Calculated properties

[r²SCAN with HSE06's shift] amorphous ITZO (Sn:Zn:In = 41:40:19) (remark: a learned potential made the glass): refractive index at a wavelength of 633 nm = 2.086
[r²SCAN with HSE06's shift] amorphous Sn-Al-Ga-In-O (cation ratio Sn:Al:Ga:In = 54:27:10:9) (remark: a learned potential made the glass): refractive index at a wavelength of 633 nm = 1.969
[r²SCAN with HSE06's shift] amorphous SiN₁.₁₇₄ (2.964 g/cc) (remark: a learned potential made the glass; this method failed a lab check: refractive index): refractive index at a wavelength of 633 nm = 2.218
[r²SCAN with HSE06's shift] amorphous ITO (Sn:In = 78:22) (remark: a learned potential made the glass): refractive index at a wavelength of 633 nm = 2.077
[r²SCAN with HSE06's shift] amorphous In54Mg30Sn16 oxide (remark: a learned potential made the glass): refractive index at a wavelength of 633 nm = 2.027
[r²SCAN with HSE06's shift] amorphous Ga60Zn40 oxide (remark: a learned potential made the glass): refractive index at a wavelength of 633 nm = 1.913